Simulation summary

## Cu5 Ir2 in R3̄m
optPBE-vdW results
conventional cell volume (hexagonal axes): 277.0 Å³
number of formula units Z: 3
volume per atom: 13.19 Å³

## Lu in P6₃/mmc
SCAN results
volume of the conventional unit cell (2 atoms): 55.90 Å³
volume per atom: 27.95 Å³

## Lu1 Tc2 in P6₃/mmc
r2SCAN results
unit cell volume (12 atoms): 211.4 Å³

## Al1 As1 Ga1 P1 in R3m
PET-OMAD-S (machine-learned potential) results
cell volume V (hexagonal axes): 258.3 Å³
number of atoms in the cell: 12
volume per atom: 21.52 Å³

## Mg3 S3 Se2 Zn2 in Cm
PET-OMat-S (machine-learned potential) results
volume of the conventional unit cell: 466.5 Å³
number of atoms in the cell: 20

## ZnCdHg10Te12 in P1
PBEsol results
unit-cell volume (24 atoms): 710.2 Å³
volume per atom: 29.59 Å³

## Al1 Ga1 In4 P6 in Cm
PET-OMAD-S (machine-learned potential) results
unit cell volume: 566.2 Å³
number of atoms in the cell: 24
volume per atom: 23.59 Å³

## TiMoCl6 in P312
r²SCAN+U+rVV10 results
unit-cell volume (Z = 1): 193.5 Å³
volume per atom: 24.19 Å³

## ScMo3 in Immm
r2SCAN results
unit cell volume (Z = 2): 133.0 Å³

## Hf2 Pd1 in I4/mmm
PBEsol results
volume of the conventional unit cell: 112.3 Å³
number of atoms in the cell: 6

## AcBi in Fm-3m
r2SCAN results
conventional cell volume (Z = 4): 329.0 Å³

## FeCo5Cd2 in I4/mmm
MACE-MPA-0 (machine-learned potential) results
conventional cell volume: 216.1 Å³
number of atoms in the cell: 16
volume per atom: 13.51 Å³

## Sr2HfTiO6 in P4/mmm
PBE results
unit cell volume (10 atoms): 132.1 Å³

## Ca1 Cl5 Mn1 Na1 in C2/c
r²SCAN+U+rVV10 results
unit-cell volume: 866.2 Å³
number of formula units Z: 4
volume per atom: 27.07 Å³

## GaBNSb in Pmc21
r2SCAN results
unit cell volume (8 atoms): 137.9 Å³

## Li1 Mg1 Pt1 Sn1 in F4̄3m
r2SCAN results
cell volume V: 266.9 Å³
number of atoms in the cell: 16
volume per atom: 16.68 Å³

## Al2 As1 P1 in P3m1
MACE-MPA-0 (machine-learned potential) results
unit-cell volume: 88.23 Å³
number of atoms in the cell: 4
volume per atom: 22.06 Å³

## Al2 Ni1 Pt1 in Fm3̄m
r2SCAN results
unit cell volume: 210.6 Å³
number of formula units Z: 4
volume per atom: 13.16 Å³

## La12 S28 Sn5 in P1
r²SCAN+rVV10 results
conventional cell volume (45 atoms): 1112 Å³
volume per atom: 24.71 Å³

## MnTe in R-3m
PBEsol results
volume of the conventional unit cell (hexagonal axes): 136.1 Å³
number of atoms in the cell: 6

## CdSnO3 in Pnma
SevenNet-0 (machine-learned potential) results
cell volume: 253.6 Å³
number of atoms in the cell: 20

## MnPtO4 in C2/m
BEEF-vdW results
cell volume V: 148.9 Å³
number of formula units Z: 2

## Ge1 N2 Zn1 in R3̄m
vdW-DF2 results
cell volume (hexagonal axes, 12 atoms): 130.0 Å³

## CaDyIr2Al in C2
MACE-MPA-0 (machine-learned potential) results
cell volume (10 atoms): 203.7 Å³

## Ga1 Li1 O2 in P3m1
PBE results
unit-cell volume (4 atoms): 44.88 Å³
volume per atom: 11.22 Å³

## Ga2Al8As5P5 in P-4m2
HSE06 results
unit cell volume: 433.8 Å³
number of atoms in the cell: 20
volume per atom: 21.69 Å³

## As1 Bi3 Nb1 Ta3 in Cm
r2SCAN results
volume of the unit cell (Z = 2): 344.3 Å³

## Pt1 S1 Sn1 in Pca2₁
r²SCAN+rVV10 results
conventional cell volume: 231.2 Å³
number of formula units Z: 4
volume per atom: 19.27 Å³

## Cu1 In3 Lu4 in P4/mmm
PET-MAD-S 1.6 (machine-learned potential) results
volume of the unit cell (Z = 1): 184.6 Å³
volume per atom: 23.08 Å³

## Al8 Ga1 In3 P12 in P1
r2SCAN results
unit cell volume: 519.4 Å³
number of atoms in the cell: 24
volume per atom: 21.64 Å³

## LaMg7Al5 in Imm2
r2SCAN results
unit cell volume (26 atoms): 544.2 Å³
volume per atom: 20.93 Å³

## Zn4GeSiO8 in P3m1
AM05 results
unit-cell volume: 153.7 Å³
number of formula units Z: 1